DFT results

| crystal | symmetry | system | theory | remark | result |
|---|---|---|---|---|---|
| BaY4Si5O17 | P21/m | zirconium at the yttrium position, 4f site at (0.35, 0.66, 0.02) | DFT-HSE06 | - | (0/+1) defect level above the top of the valence band 5.27 eV; (0/+1) defect level below the bottom of the conduction band 1.37 eV; (−1/0) defect level above the top of the valence band 6.47 eV; (−1/0) defect level below the bottom of the conduction band 0.17 eV |
| glassy Hf0.1818Si0.1818N0.1818O0.4545 | - | oxygen vacancy, mean across sites | DFT-HSE06 | this method failed its lab check in oxides; a learned potential made the glass | (+1/+2) defect level above the top of the valence band 3.10 eV; (+1/+2) defect level below the bottom of the conduction band 1.29 eV; (0/+1) defect level above the top of the valence band 2.02 eV; (0/+1) defect level below the bottom of the conduction band 2.36 eV; (−1/0) defect level above the top of the valence band 3.80 eV; (−1/0) defect level below the bottom of the conduction band 0.58 eV |
| Na3DyCl6 | P21/c | hydrogen interstitial defect | DD-RSH-CAM | 4f levels left out | (−1/+1) defect level above the top of the valence band 5.21 eV; (−1/+1) defect level below the bottom of the conduction band 3.67 eV |
| SrLaAsSe | R3m | magnesium at the lanthanum position | r2SCAN+rVV10 with HSE06 band edges | - | (−1/0) defect level above the top of the valence band 0.03 eV; (−1/0) defect level below the bottom of the conduction band 1.33 eV |
| beta-Si3N4 | P63/m | oxygen at the nitrogen position, on the 2c lattice site with fractional coordinates 1/3, 2/3, 0.25 | DFT-HSE06 | - | (−1/+1) defect level above the top of the valence band 3.97 eV; (−1/+1) defect level below the bottom of the conduction band 1.80 eV |
| HgCd2Te2Se | Cmc21 | mercury vacancy | r2SCAN+rVV10 with HSE06 band edges | - | (0/+2) defect level above the top of the valence band 0.02 eV; (0/+2) defect level below the bottom of the conduction band 0.99 eV; (−2/0) defect level above the top of the valence band 0.40 eV; (−2/0) defect level below the bottom of the conduction band 0.61 eV |
| paratellurite (TeO2) | - | hydrogen interstitial defect | DFT-HSE06 | - | (−1/+1) defect level above the top of the valence band 3.04 eV; (−1/+1) defect level below the bottom of the conduction band 1.12 eV |
| alpha-quartz SiO2 | P3221 | carbon at the oxygen position neighboring a fluorine interstitial defect | DFT-HSE06 | C_O–F_i(+3) can rearrange into a lower defect; C_O–F_i(+3) may not be converged; C_O–F_i can rearrange into a lower defect; the host may rearrange around C_O–F_i(+3) | (+1/+3) defect level above the top of the valence band 1.13 eV; (+1/+3) defect level below the bottom of the conduction band 6.65 eV |